Calculated properties

- Hf4NbGa3 [I4/mcm]: r2SCAN volume of the conventional unit cell (Z = 4) 597.8 Å³, volume per atom 18.68 Å³